Computed values

## RhPdAuSn (F-43m)
r2SCAN meta-GGA results
unscreened plasma energy of the conduction electrons: 6.12 eV
Q_LSP (−ε′/ε″) at 633 nm: 0.32
solar absorptance α_s (opaque): 40 %
luminous transmittance T_lum for a 10 nm thin film: 35 %
mean imaginary part of the interband dielectric function from 800 to 2500 nm: 17

## triclinic Tl3SbS4 (#2)
r2SCAN+rVV10 results
distance to the convex hull: 0.0 meV atom⁻¹
crystal binding energy relative to isolated atoms: 3.16 eV per atom
ρ_calc: 6.51 g/cm³
energy of formation including the spin-orbit interaction: -0.329 eV per atom
measured: Tl3SbS4 (P1): density = 6.45 g/cm³ (X-ray density, X-ray diffraction)

## orthorhombic NbGe (#19)
r2SCAN meta-GGA results
Fermi-level density of states: 0.32 per eV per atom

## Sr2CaGa (P4/mmm)
r2SCAN meta-GGA results
shear modulus: 14.3 GPa
tensile modulus: 34.8 GPa
Poisson ratio: 0.22
ρ_calc: 3.05 g/cm³
bulk modulus B: 20.3 GPa
universal anisotropy index A^U: 0.50

## rhombohedral Y2SnS (#166)
r2SCAN meta-GGA results
volume: 25.6 Å^3/atom

## (10-10)-oriented C14 zirconium dialuminide surface (#194), terminated by Zr2Al over 2 Al
r2SCAN meta-GGA results
surface energy γ: 1.79 J/m2

## Sr2ScAlO5 (Cmc21), at 600 K
r2SCAN meta-GGA results
upper cut-off frequency enclosing 50% of the integrated spectral thermal conductivity κ(ω): 78 1/cm
upper cut-off frequency enclosing 90% of the integrated spectral thermal conductivity κ(ω): 390 1/cm

## C2H8AgClN2O4 (P21/c)
r2SCAN+rVV10 results
computed bandgap energy: 3.99 eV

## Sr2In2O5 (P4/mmm)
GGA-PBEsol results
lowest zone-center optical phonon frequency (negative if imaginary): -96.71 1/cm

## monoclinic Cu2Au8Zn (#12)
r2SCAN meta-GGA results
E_f: -0.06 eV per atom

## Ta5Mn4Rh (P4/mmm)
r2SCAN meta-GGA results
⟨q_Bader⟩(Ta): 0.81 e
⟨q_Bader⟩(Mn): -0.72 e
⟨q_Bader⟩(Rh): -1.18 e

## cubic MgCd3Se4 (#215)
r2SCAN+rVV10 and r2SCAN results
remark: signs depend on the cell's orientation
piezo constant e14: 0.23 C/m2

## Ag(BF4)3 (R3c)
HSE06 hybrid DFT results
computed bandgap energy: 1.68 eV

## orthorhombic CoAl2SO8 (#65)
PBEsol+DMFT results
maximum long-time d-shell magnetic moment in the paramagnetic phase: 0.962 μB
maximum short-time (τ = 0) d-shell moment: 1.512 μB

## monoclinic ruthenium diselenide (#12), shear strain of +3.6% between the [001] and [010] directions
optB88-vdW results
strain energy: 5.318 meV atom⁻¹
shear stress: 2.211 GPa

## orthorhombic Mg8IrIn2 (#71)
r2SCAN meta-GGA results
plasma energy ħω_p: 5.05 eV
Fermi velocity v_F (rms): 8.23 ×10⁵ m/s
interconnect figure of merit ρλ: 16.6 ×10⁻¹⁶ Ω m²
smallest principal plasma frequency: 4.88 eV
ħω_p (max): 5.22 eV
product of resistivity and electron mean free path along the most favourable axis: 15.5 ×10⁻¹⁶ Ω m²

## ZrTi3C2 (P-3m1)
r2SCAN meta-GGA results
CIE L*: 68
CIELAB a*: 3
CIELAB b*: -2
C*: 3

## Ag2SeO4 (011) [Fddd]/ZnFe2O4 (110) [Fd-3m] interface
r2SCAN+rVV10 with HSE06 band edges results
valence-band offset (Ag2SeO4 minus ZnFe2O4): -0.55 eV
conduction-band offset (Ag2SeO4 minus ZnFe2O4): -1.41 eV

## orthorhombic Li3Pd4Bi (#51)
r2SCAN meta-GGA results
ρ_calc: 8.91 g/cm³
energy relative to the most stable decomposition products: 15 meV atom⁻¹
crystal binding energy relative to isolated atoms: 3.35 eV per atom
density of states at the Fermi energy: 0.28 per eV per atom

## tetragonal CaLaMg2Ni (#123)
r2SCAN meta-GGA results
unscreened plasma energy of the conduction electrons: 3.53 eV
lowest bare plasma energy over all polarisations: 3.06 eV
lowest volume plasmon energy E_p: 11.53 eV
solar absorptance α_s (opaque): 45 %
luminous transmittance T_lum for a 10 nm thin film: 29 %
spectral width of the indefinite-permittivity range: 0.00 eV

## InSnS2 (P4/mmm)
r2SCAN+rVV10 results
intermediate principal plasma energy normalized to the largest: 1
solar absorptance α_s (flat surface): 52 %
daylight transmittance at a film thickness of 10 nm: 34 %
Q_LSP (−ε′/ε″) at 633 nm: 0.00
reflectance at 633 nm: 38 %
absolute reflectance anisotropy between polarizations at 633 nm: 9 points

## tetragonal copper zinc tin selenide (#121), conduction electrons
r2SCAN + spin-orbit coupling results
remark: The undoped crystal's own electrons and holes change the coefficient by 10 μV/K or more up to 10¹⁸ per cm³ at 300 K, up to 10¹⁹ at 600 K and up to 10²⁰ at 900 K, and the second set's often at heavier doping and lower temperature too. Those values hang on the gap, and on giving electrons and holes the same relaxation time. r2SCAN usually makes a gap too narrow. HSE06 gives these bands a gap of 0.57 eV
max. power factor/τ (T = 300 K): 3.9 ×10¹⁰ W/(m K² s)
max. power factor/τ (T = 600 K): 13 ×10¹⁰ W/(m K² s)
max. power factor/τ (T = 900 K): 23 ×10¹⁰ W/(m K² s)

## monoclinic Cs2USb2S6 (#12)
r2SCAN+rVV10 results
principal EFG component V_zz at the Cs site: -2.84 ×10²¹ V/m²
electric field gradient asymmetry η at the cesium nucleus: 0.44
magnitude of the Cs quadrupole coupling constant: 0.235 MHz
highest Cs NQR frequency: 0.049 MHz
principal EFG component V_zz at the U site: -1.75 ×10²¹ V/m²
electric field gradient asymmetry η at the uranium nucleus: 0.91

## cubic Mg3Al2Si3O12 (#230), V_Mg center
r2SCAN with HSE06 band edges results
remark: further charges may be stable
zero-phonon line (ZPL) for electron capture at q = -1: 4.78 eV
reorganization energy for electron capture by the q = -1 defect: 1.52 eV
average vibrational quantum for electron capture by a centre of charge -1: 78 meV
lower limit on the Huang–Rhys factor for electron capture by a center of charge -1: 19.4
classical barrier for nonradiative electron capture in the -1 charge state: 1.76 eV
vertical emission energy for radiative electron capture by the -1 state: 3.27 eV

## double half-Heusler Ti2FeNiSb2 (I-42d)
r2SCAN meta-GGA results
principal EFG component V_zz at the Ti site: -1.98 ×10²¹ V/m²
electric field gradient asymmetry η at the titanium nucleus: 0.87
magnitude of the Ti quadrupole coupling constant: 11.8 MHz
highest Ti NQR frequency: 2.33 MHz
principal EFG component V_zz at the Fe site: 0.52 ×10²¹ V/m²
electric field gradient asymmetry η at the iron nucleus: 0.00

## rhombohedral RbLaBe2F8 (#148)
r2SCAN meta-GGA results
magnitude of the La quadrupole coupling constant: 1.46 MHz
highest La NQR frequency: 0.312 MHz
principal EFG component V_zz at the Be site: -0.44 ×10²¹ V/m²
electric field gradient asymmetry η at the beryllium nucleus: 0.00
magnitude of the Be quadrupole coupling constant: 0.566 MHz
highest Be NQR frequency: 0.283 MHz

## tetragonal BaAu2Te2 (#141)
r2SCAN + spin-orbit coupling results
σ/τ at zero doping and T = 600 K: 4.6e-05 ×10¹⁸ per Ω m s
σ/τ at zero doping and T = 900 K: 0.0045 ×10¹⁸ per Ω m s

## orthorhombic Ba3SSe2 (#71)
DSH results
computed lowest direct band-gap energy E_dir: 3.628 eV

## monoclinic KHSO5·H2O (#15)
r2SCAN+rVV10 shifted to the HSE06 gap results
RI at 589 nm (along c): 1.49
refractive index for 589 nm light polarised parallel to the a-axis: 1.54
refractive index along the b axis at 589 nm: 1.56

## orthorhombic Nb6Si5 (#72)
r2SCAN meta-GGA results
B_0: 197 GPa

## monoclinic Ba3Au4Sb2 (#12)
r2SCAN+rVV10 results
Fermi-level density of states: 0.25 per eV per atom

## orthorhombic YSc2N3 (#71)
r2SCAN meta-GGA results
Fröhlich α (holes): 0.860
stabilisation energy of the hole polaron: 62 meV
polaron mass for holes: 0.54 mₑ
effective longitudinal optical phonon frequency: 71 meV